{"compound": "FeCo7Ni2", "space_group": "P-1", "method": "r2SCAN meta-GGA", "distance between nearest cobalt atoms [angstrom]": 2.44, "Co–Ni nearest-neighbor distance [angstrom]": 2.44, "Fe–Ni nearest-neighbor distance [angstrom]": 2.48}
{"compound": "BaMn(AsO₄)₂", "space_group": "No. 12", "method": "r2SCAN+U", "As–O nearest-neighbor distance [angstrom]": 1.66, "Mn–O nearest-neighbor distance [angstrom]": 1.86, "Ba–O nearest-neighbor distance [angstrom]": 2.75}
{"compound": "Lu₆Ge₄O₁₇", "space_group": "No. 13", "method": "r2SCAN meta-GGA", "Ge–O nearest-neighbor distance [angstrom]": 1.74, "Lu–O nearest-neighbor distance [angstrom]": 2.16}
{"compound": "MnPtGe", "space_group": "No. 187", "method": "r2SCAN meta-GGA", "Pt–Ge nearest-neighbor distance [angstrom]": 2.47, "Mn–Pt nearest-neighbor distance [angstrom]": 2.87}
{"compound": "MnIr6Ga5", "space_group": "Cmmm", "method": "r2SCAN meta-GGA", "Ir–Ga nearest-neighbor distance [angstrom]": 2.59, "Mn–Ir nearest-neighbor distance [angstrom]": 2.65}
{"compound": "ScV₅Si₅", "space_group": "No. 12", "method": "r2SCAN meta-GGA", "V–Si nearest-neighbor distance [angstrom]": 2.36, "distance between nearest silicon atoms [angstrom]": 2.38, "Sc–Si nearest-neighbor distance [angstrom]": 2.64}
{"compound": "Mo₃RhB₃", "space_group": "No. 63", "method": "r2SCAN meta-GGA", "distance between nearest boron atoms [angstrom]": 1.83, "Rh–B nearest-neighbor distance [angstrom]": 2.17, "Mo–B nearest-neighbor distance [angstrom]": 2.29}
{"compound": "K₃Mg₂NpS₆", "space_group": "No. 12", "method": "r2SCAN meta-GGA", "Np–S nearest-neighbor distance [angstrom]": 2.63, "Mg–S nearest-neighbor distance [angstrom]": 2.66, "K–S nearest-neighbor distance [angstrom]": 3.15}
{"compound": "MnPdAl2", "space_group": "P4/mmm", "method": "r2SCAN meta-GGA", "Mn–Al nearest-neighbor distance [angstrom]": 2.64, "Pd–Al nearest-neighbor distance [angstrom]": 2.64}
{"compound": "Mg₂ZnO₃", "space_group": "No. 36", "method": "r2SCAN meta-GGA", "Mg–O nearest-neighbor distance [angstrom]": 1.96, "Zn–O nearest-neighbor distance [angstrom]": 1.97}
{"compound": "Rb6Au3BrCl2", "space_group": "C2/m", "method": "r2SCAN+rVV10", "Rb–Cl nearest-neighbor distance [angstrom]": 3.28, "Rb–Br nearest-neighbor distance [angstrom]": 3.37, "Rb–Au nearest-neighbor distance [angstrom]": 3.38}
{"compound": "V₁₅MoFe₄", "space_group": "No. 123", "method": "r2SCAN meta-GGA", "distance between nearest vanadium atoms [angstrom]": 2.54, "V–Fe nearest-neighbor distance [angstrom]": 2.55, "V–Mo nearest-neighbor distance [angstrom]": 2.59}
{"compound": "Ba2CaMg", "space_group": "Imm2", "method": "r2SCAN meta-GGA", "Ca–Mg nearest-neighbor distance [angstrom]": 3.39, "Ba–Mg nearest-neighbor distance [angstrom]": 3.75}
{"compound": "hafnium carbodiimide (Hf(CN₂)₂)", "space_group": "No. 60", "method": "r2SCAN meta-GGA", "C–N nearest-neighbor distance [angstrom]": 1.19, "Hf–N nearest-neighbor distance [angstrom]": 2.09}
{"compound": "TiV₃Mo₃", "space_group": "No. 2", "method": "r2SCAN meta-GGA", "distance between nearest vanadium atoms [angstrom]": 2.58, "distance between nearest molybdenum atoms [angstrom]": 2.61, "V–Mo nearest-neighbor distance [angstrom]": 2.62, "Ti–Mo nearest-neighbor distance [angstrom]": 2.65}
{"compound": "Ca₂ScRh₅Si₂", "space_group": "No. 127", "method": "r2SCAN meta-GGA", "Rh–Si nearest-neighbor distance [angstrom]": 2.36, "Sc–Rh nearest-neighbor distance [angstrom]": 2.81, "Ca–Si nearest-neighbor distance [angstrom]": 2.87}
{"compound": "C₃H₁₀CuO₈", "space_group": "No. 2", "method": "r2SCAN+rVV10", "H–O nearest-neighbor distance [angstrom]": 0.98, "H–C nearest-neighbor distance [angstrom]": 1.09, "C–O nearest-neighbor distance [angstrom]": 1.25, "Cu–O nearest-neighbor distance [angstrom]": 1.93}
{"compound": "Cs₃As₂F₉", "space_group": "No. 164", "method": "r2SCAN meta-GGA", "As–F nearest-neighbor distance [angstrom]": 1.85, "Cs–F nearest-neighbor distance [angstrom]": 3.15}
{"compound": "SrIrAgGe", "space_group": "No. 129", "method": "r2SCAN meta-GGA", "Ir–Ge nearest-neighbor distance [angstrom]": 2.46, "distance between nearest silver atoms [angstrom]": 2.91, "Sr–Ge nearest-neighbor distance [angstrom]": 3.23}
{"compound": "Sr6MgPd", "space_group": "Amm2", "method": "r2SCAN meta-GGA", "Mg–Pd nearest-neighbor distance [angstrom]": 2.66, "Sr–Pd nearest-neighbor distance [angstrom]": 3.19, "Sr–Mg nearest-neighbor distance [angstrom]": 3.46, "distance between nearest strontium atoms [angstrom]": 3.97}
{"compound": "CoPd2Pt6", "space_group": "P-6m2", "method": "r2SCAN meta-GGA", "Co–Pt nearest-neighbor distance [angstrom]": 2.60, "distance between nearest platinum atoms [angstrom]": 2.61, "distance between nearest palladium atoms [angstrom]": 2.72}
{"compound": "NiIn₂", "space_group": "No. 225", "method": "r2SCAN meta-GGA", "Ni–In nearest-neighbor distance [angstrom]": 2.67}
{"compound": "HfRh5P", "space_group": "P4/mmm", "method": "r2SCAN meta-GGA", "Rh–P nearest-neighbor distance [angstrom]": 2.38, "Hf–Rh nearest-neighbor distance [angstrom]": 2.76}
{"compound": "LaMg16Al12", "space_group": "I-43m", "method": "r2SCAN meta-GGA", "distance between nearest aluminum atoms [angstrom]": 2.73, "Mg–Al nearest-neighbor distance [angstrom]": 2.83, "distance between nearest magnesium atoms [angstrom]": 3.00, "La–Al nearest-neighbor distance [angstrom]": 3.25}
{"compound": "Ca₂NiPt₄Ge₃", "space_group": "No. 115", "method": "r2SCAN meta-GGA", "Pt–Ge nearest-neighbor distance [angstrom]": 2.41, "Ni–Pt nearest-neighbor distance [angstrom]": 2.51, "Ca–Pt nearest-neighbor distance [angstrom]": 3.12}
{"compound": "lithium titanyl arsenate (LiTiO(AsO₄))", "space_group": "No. 62", "method": "r2SCAN meta-GGA", "As–O nearest-neighbor distance [angstrom]": 1.68, "Ti–O nearest-neighbor distance [angstrom]": 1.71, "Li–O nearest-neighbor distance [angstrom]": 2.02}
{"compound": "NaTl₂Rh₃F₁₂", "space_group": "No. 166", "method": "r2SCAN meta-GGA", "Rh–F nearest-neighbor distance [angstrom]": 1.97, "Na–F nearest-neighbor distance [angstrom]": 2.47, "Tl–F nearest-neighbor distance [angstrom]": 2.61}
{"compound": "C₁₂H₆Br₂Cu₂FeN₈", "space_group": "No. 15", "method": "r2SCAN+rVV10", "C–H nearest-neighbor distance [angstrom]": 1.08, "C–N nearest-neighbor distance [angstrom]": 1.17, "Cu–C nearest-neighbor distance [angstrom]": 1.88, "C–Br nearest-neighbor distance [angstrom]": 1.88, "Fe–N nearest-neighbor distance [angstrom]": 1.90}
{"compound": "Ba₃MnAmS₆", "space_group": "No. 167", "method": "r2SCAN+rVV10", "Mn–S nearest-neighbor distance [angstrom]": 2.50, "Am–S nearest-neighbor distance [angstrom]": 2.78, "Ba–S nearest-neighbor distance [angstrom]": 3.18}
{"compound": "CaAlGe", "space_group": "No. 187", "method": "r2SCAN meta-GGA", "Al–Ge nearest-neighbor distance [angstrom]": 2.44, "Ca–Al nearest-neighbor distance [angstrom]": 3.29}
{"compound": "ordered K₀.₅Li₀.₅BeCl₃", "space_group": "No. 148", "method": "r2SCAN+rVV10", "Be–Cl nearest-neighbor distance [angstrom]": 1.92, "Li–Cl nearest-neighbor distance [angstrom]": 2.57, "K–Cl nearest-neighbor distance [angstrom]": 3.08}
{"compound": "ordered Cs₁.₅Na₀.₅CuCl₃", "space_group": "No. 164", "method": "r2SCAN+rVV10", "Cu–Cl nearest-neighbor distance [angstrom]": 2.20, "Na–Cl nearest-neighbor distance [angstrom]": 2.75, "Cs–Cu nearest-neighbor distance [angstrom]": 3.33, "Cs–Cl nearest-neighbor distance [angstrom]": 3.38}